r2SCAN meta-GGA run on Ti3Ga2Al [Cmmm] finished: cell volume V = 187.4 Å³, number of formula units Z = 2